Simulation summary

r2SCAN+rVV10 with HSE06 band edges predicts that Al on Ge's site in Sr2GeSe4 [Ama2] has a 0–0 transition energy for electron capture starting from charge state 0 of 2.02 eV, a Franck–Condon shift for electron capture at charge 0 of 0.74 eV, a ⟨ħω⟩ (e⁻ capture, initial q = 0) of 19 meV, a Huang–Rhys factor S (lower bound, electron capture, q = 0) of 38.1, a classical barrier for electron capture by multiphonon emission at a center of charge 0 of 0.56 eV and a luminescence peak if a centre of charge 0 captures an electron radiatively of 1.29 eV.
r2SCAN meta-GGA gives Zn9Cu2Hf3 [No. 71] a Hf 5d contribution to N(E_F) in states per eV per Hf atom of 1.04, a Cu 3d contribution to N(E_F) in states per eV per Cu atom of 0.082 and a Zn 3d contribution to N(E_F) in states per eV per Zn atom of 0.014.